Computed values

r2SCAN+U+rVV10 run on K2TlTiBr6 (space group P-1) finished: field gradient Vzz (Ti) = 8.29 ×10²¹ V/m², field gradient's asymmetry (Ti) = 0.28, quadrupole coupling size (Ti) = 49.5 MHz, highest NQR line (Ti) = 10.5 MHz
r²SCAN run on LiNiNpS3 (space group P21/m), 237Np Mössbauer spectrum finished: isomer shift against NpAl2 (Np) = 10 mm/s
PET-MAD-S 1.6 (machine-learned potential) run on Cd6HgSe7 (space group R3m), neutral vacancy on the selenium sublattice (VSe) (site 1 of 7), 42-atom cell, from the pure elements finished: formation energy = 2.99 eV
r²SCAN run on YGe2 (space group Cmmm) finished: phonon-limited resistivity at 300 K = 57.0 μΩ cm; vs measured: YGe2 (phase not stated): resistivity 98 μΩ cm (298 K)
r²SCAN run on TiNb5Rh6 (space group Immm) finished: reflectance (450 nm) = 54 %, reflectance (550 nm) = 56 %, reflectance (633 nm) = 60 %, reflectance (650 nm) = 60 %
r²SCAN run on Zr3Fe2Pd2As4 (space group Pm) finished: log moment slope with log volume = 1.22, hydrostatic bulk modulus = 121 GPa
HSE06 run on Ba2OI2 (space group Ibam) finished: electronic permittivity = 3.63, refractive index = 1.90, birefringence = 0.022, reflectance below the gap = 0.097, electronic polarisability = 19.8 Å³ per formula unit
r²SCAN run on Ho3Co2Ge4 (space group C2/m) finished: elastic constant (C11) = 161 GPa, elastic constant (C12) = 87.8 GPa, elastic constant (C13) = 42.7 GPa, elastic constant (C22) = 193 GPa, elastic constant (C23) = 42.5 GPa, elastic constant (C33) = 218 GPa